DFT results

We ran r2SCAN meta-GGA on Ir2Ni5V2 [P-1] and found that its V 3d electron count per atom (filled states) is 3.9, its occupied V 3d band centre relative to EF is -2.40 eV, its Ni 3d electron count per atom (filled states) is 8.8, its occupied Ni 3d band centre relative to EF is -2.05 eV, its Ir 5d electron count per atom (filled states) is 8.0 and its occupied Ir 5d band centre relative to EF is -3.83 eV.
We ran r2SCAN meta-GGA on Zn2Sc2Ge3 [C2/m] and found that its Ge 4p electron count per atom (filled states) is 3.5 and its occupied Ge 4p band centre relative to EF is -2.55 eV.
When NpPb2Cs3S6 [C2/m] is calculated with r²SCAN+rVV10, the Np 5f electron count per atom (filled states) is 3.9, the neptunium 5f band centre (filled states only, valence band top at zero) is -1.01 eV, the S 3p electron count per atom (filled states) is 4.7 and the sulfur 3p band centre (filled states only, valence band top at zero) is -1.86 eV.
We ran r2SCAN meta-GGA on TlMg3Li6 [P2_1/m] and found that its Tl 6s electron count per atom (filled states) is 1.6, its occupied Tl 6s band centre relative to EF is -6.57 eV, its Tl 6p electron count per atom (filled states) is 3.1 and its occupied Tl 6p band centre relative to EF is -1.59 eV.
When SnHfIr2 [P6_3/mmc] is calculated with r2SCAN meta-GGA, the Hf 5d electron count per atom (filled states) is 2.9, the occupied Hf 5d band centre relative to EF is -2.78 eV, the Ir 5d electron count per atom (filled states) is 8.1, the occupied Ir 5d band centre relative to EF is -2.99 eV, the Sn 5s electron count per atom (filled states) is 1.3 and the occupied Sn 5s band centre relative to EF is -8.60 eV.
When CaLaZnGe [F-43m] is calculated with r2SCAN meta-GGA, the Ge 4s electron count per atom (filled states) is 1.5, the occupied Ge 4s band centre relative to EF is -8.32 eV, the Ge 4p electron count per atom (filled states) is 3.4 and the occupied Ge 4p band centre relative to EF is -2.01 eV.
We ran r²SCAN+rVV10 on K2CeMgS4 [P2/m] and found that its K 3p electron count per atom (filled states) is 6.0, its potassium 3p band centre (filled states only, valence band top at zero) is -12.66 eV, its Ce 5d electron count per atom (filled states) is 2.2, its Ce 4f electron count per atom (filled states) is 1.0, its cerium 4f band centre (filled states only, valence band top at zero) is -0.58 eV and its S 3p electron count per atom (filled states) is 4.9.
When Ga3FeSc3Ge2 [P-62m] is calculated with r2SCAN meta-GGA, the Sc 3d electron count per atom (filled states) is 1.9, the occupied Sc 3d band centre relative to EF is -2.13 eV, the Fe 3d electron count per atom (filled states) is 6.9, the occupied Fe 3d band centre relative to EF is -1.61 eV, the Ga 4s electron count per atom (filled states) is 1.1 and the occupied Ga 4s band centre relative to EF is -6.96 eV.
When Ca(OH)2 (calcium dihydroxide) [C2/c] is calculated with r2SCAN meta-GGA, the O 2p electron count per atom (filled states) is 5.2, the oxygen 2p band centre (filled states only, valence band top at zero) is -1.81 eV, the H 1s electron count per atom (filled states) is 0.3 and the hydrogen 1s band centre (filled states only, valence band top at zero) is -4.73 eV.
We ran r2SCAN meta-GGA on V2TlRb3O8 [P-3m1] and found that its V 3d electron count per atom (filled states) is 3.0, its vanadium 3d band centre (filled states only, valence band top at zero) is -2.62 eV, its O 2p electron count per atom (filled states) is 4.9 and its oxygen 2p band centre (filled states only, valence band top at zero) is -1.60 eV.
When CoFeZr4P2 [Pm] is calculated with r2SCAN meta-GGA, the Zr 4d electron count per atom (filled states) is 3.1, the occupied Zr 4d band centre relative to EF is -2.08 eV, the Fe 3d electron count per atom (filled states) is 6.8, the occupied Fe 3d band centre relative to EF is -2.31 eV, the Co 3d electron count per atom (filled states) is 7.9 and the occupied Co 3d band centre relative to EF is -1.77 eV.
When La5Y5Sc2 [C2/m] is calculated with r2SCAN meta-GGA, the La 5d electron count per atom (filled states) is 2.6, the occupied La 5d band centre relative to EF is -0.97 eV, the La 4f electron count per atom (filled states) is 0.1, the occupied La 4f band centre relative to EF is -0.56 eV, the Y 4d electron count per atom (filled states) is 1.9 and the occupied Y 4d band centre relative to EF is -0.87 eV.
When C12H7Cl4NO2S [P-1] is calculated with r²SCAN+rVV10, the N 2p electron count per atom (filled states) is 3.9, the nitrogen 2p band centre (filled states only, valence band top at zero) is -5.59 eV, the S 3p electron count per atom (filled states) is 1.5, the sulfur 3p band centre (filled states only, valence band top at zero) is -7.81 eV, the Cl 3p electron count per atom (filled states) is 5.0 and the chlorine 3p band centre (filled states only, valence band top at zero) is -3.24 eV.
When UBa2Na3S6 [C2/m] is calculated with r²SCAN+rVV10, the Ba 5p electron count per atom (filled states) is 6.0, the barium 5p band centre (filled states only, valence band top at zero) is -12.01 eV, the U 6d electron count per atom (filled states) is 2.7, the U 5f electron count per atom (filled states) is 2.8, the uranium 5f band centre (filled states only, valence band top at zero) is -0.80 eV and the S 3p electron count per atom (filled states) is 5.0.
We ran r²SCAN+rVV10 on RhK2RbCl6 [Pmmn] and found that its Cl 3p electron count per atom (filled states) is 5.6 and its chlorine 3p band centre (filled states only, valence band top at zero) is -2.30 eV.
We ran r²SCAN+U on MoInBa2O6 [R-3m] and found that its Ba 5p electron count per atom (filled states) is 5.9, its barium 5p band centre (filled states only, valence band top at zero) is -12.61 eV, its In 5s electron count per atom (filled states) is 0.5, its indium 5s band centre (filled states only, valence band top at zero) is -6.97 eV, its In 5p electron count per atom (filled states) is 0.7 and its indium 5p band centre (filled states only, valence band top at zero) is -4.93 eV.